CsCuHg2Cl8 (space group P-1) / r2SCAN+rVV10 / EFG V_zz (Cs) 6.89 ×10²¹ V/m² / η_Q(Cs) 0.14 / magnitude of the Cs quadrupole coupling constant 0.572 MHz / maximum cesium nuclear quadrupole resonance (NQR) frequency 0.122 MHz / EFG V_zz (Cu) -14.9 ×10²¹ V/m² / η_Q(Cu) 0.01